First-principles data

r²SCAN+rVV10 run on BaUNpS6 in P-31c finished: cell volume V (Z = 2) = 528.7 Å³
r2SCAN meta-GGA run on SrIn in Fdd2 finished: volume of the unit cell (Z = 32) = 2202 Å³
DFT-LDA run on Au2CdSiSe3Te in Cm finished: conventional cell volume (16 atoms) = 388.0 Å³
rigid-ion Morse (force field) run on Ba2SrTi3O9 in P4mm (remark: doubtful) finished: cell volume V (15 atoms) = 188.6 Å³
MACE-MPA-0 (machine-learned potential) run on SmSc2Pd3 in P4/mmm finished: cell volume V = 118.0 Å³, number of atoms in the cell = 6
SevenNet-l3i5+D3(BJ) (machine-learned potential) run on YSc2In2N5 in R3m finished: conventional cell volume (hexagonal axes, 30 atoms) = 375.8 Å³
RPBE run on GdIn3 in Pm-3m finished: volume of the conventional unit cell = 106.3 Å³, number of formula units Z = 1, volume per atom = 26.57 Å³
r2SCAN meta-GGA run on AuIn in Fm-3m finished: conventional cell volume = 183.9 Å³, number of atoms in the cell = 8, volume per atom = 22.99 Å³
MACE-MPA-0 (machine-learned potential) run on Ti5MoRu4 in P4/mmm finished: volume of the unit cell (Z = 1) = 148.2 Å³
r²SCAN+rVV10 run on HgPbZn2S3Se in Cm finished: unit cell volume (16 atoms) = 406.2 Å³, volume per atom = 25.39 Å³
rSCAN run on SrPdH6 in R-3m (remark: doubtful: the cell isn't fully relaxed) finished: unit cell volume (hexagonal axes) = 248.0 Å³, number of formula units Z = 3, volume per atom = 10.33 Å³
r2SCAN meta-GGA run on Ni2Co7 in Immm finished: volume of the conventional unit cell (18 atoms) = 192.9 Å³
r²SCAN+rVV10 run on NdBi3S6 in P21/m finished: unit cell volume (20 atoms) = 512.2 Å³
r2SCAN meta-GGA run on Sr3Ni2Ga3 in C2/m finished: unit cell volume (Z = 2) = 389.1 Å³
PET-OMat-S (machine-learned potential) run on Hf4NiSi in P4/mcc finished: unit cell volume = 220.4 Å³, number of formula units Z = 2, volume per atom = 18.37 Å³
r²SCAN+rVV10 run on carbon monoxide in Pnma finished: cell volume = 151.7 Å³, number of formula units Z = 4
r2SCAN meta-GGA run on La2Pt3CuAs4 in P-4m2 finished: cell volume (Z = 1) = 195.5 Å³, volume per atom = 19.55 Å³
MACE-MPA-0 (machine-learned potential) run on Au2SnSb in R-3m finished: volume of the conventional unit cell (hexagonal axes, Z = 3) = 287.7 Å³
MACE-MPA-0 (machine-learned potential) run on V6GaRh in Pm-3 finished: unit cell volume (8 atoms) = 108.4 Å³, volume per atom = 13.55 Å³
HSE06 hybrid DFT run on Na3Cu9P4S16 in P-4m2 finished: unit cell volume = 606.1 Å³, number of formula units Z = 1
vdW-DF run on PbMg2S3 in P3m1 finished: unit cell volume = 168.9 Å³, number of formula units Z = 1
r²SCAN+rVV10 run on Cr2Se2IBr in Pmm2 finished: volume of the unit cell (6 atoms) = 153.1 Å³, volume per atom = 25.51 Å³
r2SCAN meta-GGA run on Y2TiMoCSi2 in P1 finished: unit cell volume = 376.2 Å³, number of formula units Z = 3, volume per atom = 17.92 Å³
r2SCAN meta-GGA run on Nb3Se4 in P63/m finished: volume of the conventional unit cell (Z = 2) = 308.3 Å³, volume per atom = 22.02 Å³
DFT (PBEsol) run on ordered Ge0.875Sn0.125 in P3m1 finished: unit cell volume = 389.4 Å³, number of atoms in the cell = 16
BEEF-vdW run on CdCu2O3 in Pmmn finished: unit cell volume = 153.2 Å³, number of formula units Z = 2
r2SCAN meta-GGA run on Ga3Al2As5 in I-4m2 finished: cell volume = 456.0 Å³, number of formula units Z = 2
r2SCAN meta-GGA run on trimagnesium dinitride in I4/mmm finished: volume of the conventional unit cell = 166.3 Å³, number of formula units Z = 2
DFT (PBE) run on Cd2Zn2SnGeO8 in Pmm2 finished: unit cell volume = 178.1 Å³, number of formula units Z = 1, volume per atom = 12.72 Å³
r2SCAN meta-GGA run on SrGe3Te4 in Pm finished: unit-cell volume (Z = 1) = 245.0 Å³
r2SCAN meta-GGA run on hexagonal holmia finished: volume of the conventional unit cell (5 atoms) = 65.90 Å³
r2SCAN meta-GGA run on Sn3MoO6 in P21/c finished: unit cell volume = 601.2 Å³, number of atoms in the cell = 40, volume per atom = 15.03 Å³